[DFT (PBEsol)] Ga2La (P6/mmm): total magnetic moment per atom = 0.00 μB/atom
[r2SCAN meta-GGA] RhSSe2Y4 (P2/m): number of electrons in occupied 3p states per S atom = 4.7, S 3p-band center vs. EF (occupied states) = -5.15 eV
[HSE06 hybrid DFT] Br4GaIn (P2/c): high-frequency relative permittivity = 3.68, refractive index (RI) = 1.92, birefringence δ = 0.024, reflectivity below the band gap = 0.099, electronic polarizability αe = 22.4 Å³ per formula unit
[r2SCAN meta-GGA] MgSn5Se6 (C2/m), +5.4% shear strain between [100] and [010]: energy relative to the unstrained structure = 5.305 meV per atom, shear stress σs = 1.197 GPa
[r2SCAN+rVV10 with HSE06 band edges] vertical PtTeSe/Sb2Te3 heterostructure of monolayers (remark: this method failed a lab check: barrier for holes): valence band lineup (Sb2Te3 measured from PtTeSe) = 0.319 eV
[r2SCAN meta-GGA] CaCuAgSn2 (I-4m2): partial DOS of Ca 3d states at EF per eV and Ca atom = 0.27, partial DOS of Cu 3d states at EF per eV and Cu atom = 0.13, partial DOS of Ag 4d states at EF per eV and Ag atom = 0.077, partial DOS of Sn 5s states at EF per eV and Sn atom = 0.044, partial DOS of Sn 5p states at EF per eV and Sn atom = 0.48
[r2SCAN+rVV10] CsScTe2 (R-3m): surface energy weighted by Wulff facet area fractions = 0.33 J/m^2, flatness of the equilibrium crystal shape = 1, elongation of the Wulff polyhedron = 1.16, energy of formation of a 5 nm nanocrystal = -1.378 eV/atom
[r2SCAN+U] manganese(III) metaphosphate (MnP3O9) (Cc): stiffness coefficient c44 = 22.0 GPa, stiffness coefficient c55 = 41.9 GPa, stiffness coefficient c66 = 33.8 GPa, stiffness coefficient c15 = -18.7 GPa, stiffness coefficient c25 = 0.5 GPa, stiffness coefficient c35 = -3.5 GPa
[r2SCAN meta-GGA] LaRh2B2 (I4/mmm): calculated band gap Eg = 0.00 eV
[HSE06 hybrid DFT] AuBr3ClFe (P1): calculated Eg^dir = 2.09 eV, calculated fundamental gap including spin–orbit effects = 1.94 eV
[PET-OMat-S+D3(BJ) (machine-learned potential)] xenon (Xe) (P6_3/mmc), pressure: 1.5 GPa: V/N = 47.4 Å³/atom
[r2SCAN meta-GGA] CoOSeSr (P6_3mc): total magnetic moment per atom = 0.00 μB/atom